{"formula": "sulphur", "sg": "#139", "case": "at a pressure of 1 GPa", "xc": "r2SCAN+rVV10", "calculated band gap [eV]": 0.00, "experimental value": "S (orthorhombic, Fddd) at ambient pressure: band gap 2.6 eV"}
{"formula": "Cs3NbO8", "sg": "#121", "xc": "MACE-MPA-0 (machine-learned potential)", "energy of formation [eV/atom]": -1.54}